According to r2SCAN+U, WMo2O6 [P42/mnm] has an energy above the hull (EAH) of 0.0 meV atom⁻¹ and a density of 7.33 g/cm³.
According to r2SCAN+U, V3Mg4CaO12 [Cc] has an energy above the hull (EAH) of 4 meV atom⁻¹ and a density of 3.51 g/cm³.
At the DFT (r2SCAN) level, Pb2Cd2Rb3Cs [Pm] shows an energy above the hull (EAH) of 2 meV atom⁻¹, an E_coh of 1.60 eV/atom, a density of 4.81 g/cm³ and an E_form (SOC) of -0.281 eV/atom.
At the r2SCAN+rVV10 level, AsPO4 [P2_1/m] shows an energy above the hull (EAH) of 23 meV atom⁻¹, an E_coh of 4.89 eV/atom and a density of 3.74 g/cm³.
At the DFT (r2SCAN) level, AlTcSi [P4/nmm] shows an energy above the hull (EAH) of 0.0 meV atom⁻¹, an E_coh of 5.52 eV/atom and a density of 6.33 g/cm³.
According to r2SCAN+rVV10, PuNpBr5 [P2_1/m] has an energy above the hull (EAH) of 4 meV atom⁻¹, an E_coh of 4.19 eV/atom, a density of 6.77 g/cm³ and an E_form (SOC) of -1.824 eV/atom.
According to r2SCAN+rVV10, OsNaRbCl6 [C2] has an energy above the hull (EAH) of 75 meV atom⁻¹, an E_coh of 3.40 eV/atom, a density of 3.17 g/cm³ and an E_form (SOC) of -1.366 eV/atom.
According to DFT (r2SCAN), CuPd6Ni2 [Fmmm] has an energy above the hull (EAH) of 7 meV atom⁻¹, an E_coh of 4.24 eV/atom and a density of 10.98 g/cm³.
At the r2SCAN+rVV10 level, C14H13NO7 [P2_1] shows an energy above the hull (EAH) of 348 meV atom⁻¹, an E_coh of 4.95 eV/atom and a density of 1.56 g/cm³.
According to r2SCAN+rVV10, NaBrO2·3H2O [P-1] has an energy above the hull (EAH) of 70 meV atom⁻¹, an E_coh of 3.33 eV/atom and a density of 2.38 g/cm³.
According to r2SCAN+rVV10, Ca2CsCl5 [Immm] has an energy above the hull (EAH) of 23 meV atom⁻¹, an E_coh of 4.18 eV/atom and a density of 2.96 g/cm³.
At the r2SCAN+rVV10 level, Tl4SmDy3S8 [R-3m] (remark: 4f levels left out) shows an energy above the hull (EAH) of 2 meV atom⁻¹, a density of 6.85 g/cm³ and an E_form (SOC) of -1.693 eV/atom.
At the r2SCAN+U+rVV10 level, NiRbBr3 [P6_3/mmc] shows an energy above the hull (EAH) of 0.0 meV atom⁻¹ and a density of 4.49 g/cm³.
According to DFT (r2SCAN), BaVO5SeF [Pbca] has an energy above the hull (EAH) of 0.0 meV atom⁻¹, an E_coh of 5.10 eV/atom and a density of 4.36 g/cm³.
At the r2SCAN+U level, Fe2Ba3Ge4O14 [C2] shows an energy above the hull (EAH) of 4 meV atom⁻¹ and a density of 5.17 g/cm³.
According to r2SCAN+rVV10, Rb3H2I [P-3m1] has an energy above the hull (EAH) of 40 meV atom⁻¹, an E_coh of 2.15 eV/atom, a density of 3.18 g/cm³ and an E_form (SOC) of -0.711 eV/atom.
At the r2SCAN+rVV10 level, Pb4SBr6 [Cm] shows an energy above the hull (EAH) of 23 meV atom⁻¹, an E_coh of 3.18 eV/atom, a density of 6.63 g/cm³ and an E_form (SOC) of -0.867 eV/atom.
At the r2SCAN+rVV10 level, PbTlSeI [R3m] shows an energy above the hull (EAH) of 54 meV atom⁻¹, an E_coh of 3.05 eV/atom, a density of 7.38 g/cm³ and an E_form (SOC) of -0.551 eV/atom.
According to r2SCAN+rVV10, BaYBr5 [C2/c] has an energy above the hull (EAH) of 85 meV atom⁻¹, an E_coh of 4.22 eV/atom and a density of 4.26 g/cm³.
At the r2SCAN+rVV10 level, KGdGeSe4 [P21] shows an energy above the hull (EAH) of 0.0 meV atom⁻¹, an E_coh of 4.17 eV/atom and a density of 4.91 g/cm³.
According to r2SCAN+rVV10, VCoCs2S4 [Fddd] has an energy above the hull (EAH) of 0.0 meV atom⁻¹, an E_coh of 4.23 eV/atom and a density of 3.67 g/cm³.
At the r2SCAN+rVV10 level, C10H6N12O8 [P2_1/c] shows an energy above the hull (EAH) of 649 meV atom⁻¹, an E_coh of 4.71 eV/atom and a density of 1.88 g/cm³.
According to r2SCAN+rVV10, C8H4ClNO2 [Pna2_1] has an energy above the hull (EAH) of 297 meV atom⁻¹, an E_coh of 5.40 eV/atom and a density of 1.77 g/cm³.
According to DFT (r2SCAN), Gd3Se4O12F [P6_3mc] has an energy above the hull (EAH) of 0.0 meV atom⁻¹, an E_coh of 5.03 eV/atom and a density of 5.06 g/cm³.